We ran DFT (r2SCAN) on rhombohedral MgSn in R-3m, #166 and found that its unit cell volume (hexagonal axes) is 143.4 Å³ and its number of formula units Z is 3.

We ran MACE-MPA-0 (machine-learned potential) on tetragonal PdCu3As2 in P-4m2, #115 and found that its unit cell volume (Z = 1) is 89.96 Å³.